DFT results

At the LDA level, rhombohedral AlGa3O6 in R-3, No. 148 shows a conventional cell volume (hexagonal axes) of 551.7 Å³ and a number of formula units Z of 6.
According to PBEsol, Ba3Ti2O7 in Fmm2 has a conventional cell volume (Z = 4) of 672.7 Å³ and a volume per atom of 14.01 Å³.
According to HSE06+D3, chalcopyrite GaAlN2 has a conventional cell volume of 170.1 Å³ and a number of formula units Z of 4.
At the r²SCAN level, Mg2NiSn2 in C2/m shows a conventional cell volume (20 atoms) of 414.4 Å³.